Simulation summary

| Compound | Symmetry | Theory | Result |
|---|---|---|---|
| Al2ScSi | Cmcm, #63 | AM05 | unit cell volume (16 atoms) 267.8 Å³ |
| Sn3Se5 | Pnma, #62 | r2SCAN+rVV10 | unit cell volume (Z = 4) 888.3 Å³ |
| CaF2-type NiSi2 | - | DFT (PBEsol) | unit cell volume 156.7 Å³; number of formula units Z 4 |
| InY2NaSe4 | P2/c, #13 | r2SCAN+rVV10 | unit cell volume 430.1 Å³; number of atoms in the cell 16; volume per atom 26.88 Å³ |
| Ca2AlTaO6 | Fm-3m | HSE06 hybrid DFT | unit cell volume 451.3 Å³; number of atoms in the cell 40 |
| Ca5Sr | C2/m, #12 | DFT (PBE) | unit cell volume 529.2 Å³; number of atoms in the cell 12 |
| RhTiLiSi | F-43m, #216 | DFT-LDA | unit cell volume 200.8 Å³; number of atoms in the cell 16 |
| SnIn2As | P63/mmc, #194 | MACE-MPA-0 (machine-learned potential) | unit cell volume (Z = 2) 211.6 Å³ |